Computed values

* Mn4BeB3 (Imm2), (001) surface: r2SCAN γ_surf 2.15 J/m²
* As2BaCd2O8 (R-3, #148), (10-17) facet: r2SCAN (remark: perhaps lowered by a distortion) γ_surf 0.60 J/m²
* La3ZnO (Cmcm), (001) surface: r2SCAN+rVV10 γ_surf 1.09 J/m²
* NaPd3B (P6/mmm), (10-11) surface: r2SCAN γ_surf 1.30 J/m²
* Ba4PtSb2 (I-42d), (112) surface: r2SCAN+rVV10 γ_surf 0.59 J/m²
* GeNNiSr (P4/nmm, #129), (100) facet, film 5.6 angstroms in thickness: r2SCAN γ_surf 1.29 J/m²
* CoCu3Sn6 (P2_1/c, #14), (001) facet, film 18.2 angstroms in thickness: r2SCAN γ_surf 0.78 J/m²
* NiO2 (R-3m), (0001) surface, ending in O over Ni: r2SCAN+U+rVV10 γ_surf 0.20 J/m²
* CrO2Pd (R-3m, #166), (01-12) facet, O-terminated, with PdCr beneath: r2SCAN γ_surf 1.31 J/m²
* B5V2 (P6/mmm, #191), (0001) facet: r2SCAN γ_surf 1.44 J/m²
* Zn2ScAlO5 (P63/mmc), (11-20) surface: r2SCAN γ_surf 1.35 J/m²
* GaHf4N2 (P6_3/mmc, #194), (20-23) facet: r2SCAN γ_surf 2.09 J/m²
* Hf4CN (Imma), (101) surface: r2SCAN γ_surf 2.23 J/m²
* Br16Cd3MgSb8Si2 (P3m1, #156), (01-13) facet: r2SCAN+rVV10 (remark: may be polar) γ_surf 0.29 J/m²
* B2C2Mg (Pnnm, #58), (010) facet, terminated by a half layer of Mg, with BC beneath: r2SCAN γ_surf 1.51 J/m²
* Fe8Co3Ni (P-3m1), (21-30) surface: r2SCAN γ_surf 2.68 J/m²
* BaFe2H6 (P6/mmm), (10-11) surface, 9.2 Å film: r2SCAN+rVV10 (remark: doubtful: it includes the strain energy of another functional's geometry) γ_surf 0.80 J/m²
* Al2GeS (I-42d), (211) surface: r2SCAN+rVV10 γ_surf 0.96 J/m²
* Cu13Ni3 (C2/m, #12), (110) facet, non-spin-polarized: r2SCAN γ_surf 2.00 J/m²
* In3PtY4 (P4/mmm, #123), (110) facet, film 5.0 angstroms in thickness: PBEsol γ_surf 1.02 J/m²
* Co4Ga3Zn (R-3m, #166), (10-10) facet, film 3.5 angstroms in thickness: PET-OMat-S (machine-learned potential) γ_surf 1.65 J/m²
* FeMo2S4 (C2/c, #15), (10-1) facet, terminated by 2 S, with S beneath: r2SCAN γ_surf 0.50 J/m²
* half-Heusler CoMnSb, (331) facet: r2SCAN γ_surf 1.44 J/m²
* H2InLaNi (Amm2, #38), (111) facet, non-spin-polarized: r2SCAN γ_surf 0.93 J/m²
* Ga16SbY7 (Cm, #8), (111) facet: r2SCAN γ_surf 0.85 J/m²
* MgNi (Pm-3m, #221), (111) facet: r2SCAN γ_surf 1.61 J/m²
* ε-FeSi (P2_13, #198), (110) facet: r2SCAN γ_surf 2.10 J/m²
* NTi3Zn3 (Fd-3m, #227), (111) facet: r2SCAN γ_surf 1.93 J/m²
* Bi3AsSe3 (R3m), (0001) surface: r2SCAN γ_surf 0.08 J/m²
* CaO6V2 (P-3, #147), (10-10) facet: r2SCAN γ_surf 0.48 J/m²
* Ga4Ir5Nb (P4/mmm, #123), (110) facet, film 8.3 angstroms in thickness: PBEsol γ_surf 2.06 J/m²
* AlPd2Y (P6_3/mmc, #194), (10-16) facet: r2SCAN γ_surf 1.42 J/m²